DFT results

amorphous 64.4SnO₂·13Ga₂O₃·22.6GeO₂ by r2SCAN+rVV10 (remark: a learned potential made the glass) => isochoric specific heat capacity from harmonic phonons at 100 K 0.170 J/g·K, isochoric specific heat capacity from harmonic phonons at 150 K 0.256 J/g·K, isochoric specific heat capacity from harmonic phonons at 200 K 0.323 J/g·K, isochoric specific heat capacity from harmonic phonons at 250 K 0.375 J/g·K, isochoric specific heat capacity from harmonic phonons at 300 K 0.413 J/g·K, isochoric specific heat capacity from harmonic phonons at 400 K 0.464 J/g·K
amorphous Al22.6Mg21.7O55.7 by r2SCAN+rVV10 (remark: a learned potential made the glass) => isochoric specific heat capacity from harmonic phonons at 100 K 0.257 J/g·K, isochoric specific heat capacity from harmonic phonons at 150 K 0.447 J/g·K, isochoric specific heat capacity from harmonic phonons at 200 K 0.610 J/g·K, isochoric specific heat capacity from harmonic phonons at 250 K 0.739 J/g·K, isochoric specific heat capacity from harmonic phonons at 300 K 0.838 J/g·K, isochoric specific heat capacity from harmonic phonons at 400 K 0.971 J/g·K